{"compound": "ideal beta-cristobalite O₂Si", "method": "r2SCAN", "cell volume V (Z = 8) [Å³]": 405.6}
{"compound": "1T-IrTe₂", "method": "rev-vdW-DF2", "cell volume V (Z = 1) [Å³]": 73.71}
{"compound": "TeZr₃", "space_group": "I4̄", "method": "HSE06", "cell volume V (Z = 8) [Å³]": 726.0}
{"compound": "AlAs₂GaIn₂P₂", "space_group": "Fmm2", "method": "rev-vdW-DF2", "cell volume V [Å³]": 797.6, "number of formula units Z": 4}
{"compound": "AlF₄Rb", "space_group": "Cmcm", "method": "r2SCAN+rVV10", "cell volume V [Å³]": 349.7, "number of atoms in the cell": 24}
{"compound": "PTa", "space_group": "I4₁md", "method": "r2SCAN", "cell volume V [Å³]": 125.8, "number of atoms in the cell": 8}
{"compound": "AlAsIn₂SSe₂", "space_group": "Cm", "method": "r2SCAN+rVV10", "cell volume V (Z = 2) [Å³]": 378.3}
{"compound": "ThNF", "space_group": "R-3m", "method": "HSE06", "cell volume V (hexagonal axes) [Å³]": 281.0, "number of formula units Z": 6}